ZrNbCr2Ge2 (space group P4mm, no. 99)
functional: r2SCAN
remark: another spin order may be lower
net magnetic moment: 1.92 μB/formula unit

LiBeAlO3 (space group R3m, no. 160)
functional: r2SCAN
net magnetic moment: 0.00 μB/formula unit

Y2BiO (space group P4/nmm)
functional: r2SCAN
net magnetic moment: 0.00 μB/formula unit

UAu2Al2 (space group Cmme, no. 67)
functional: HSE03
remark: not the ground state
net magnetic moment: 3.16 μB/formula unit

Fe4Co2SiGe (space group P-4m2, no. 115)
functional: r2SCAN
net magnetic moment: 11.30 μB/formula unit

CdI2-type PtO2
functional: rev-vdW-DF2
net magnetic moment: 0.00 μB/formula unit

CoCrH6 (space group R-3, no. 148)
functional: HSE03
remark: another spin order may be lower
net magnetic moment: 3.00 μB/formula unit

V2MnFe (space group P4/mmm, no. 123)
functional: LDA
net magnetic moment: 0.37 μB/formula unit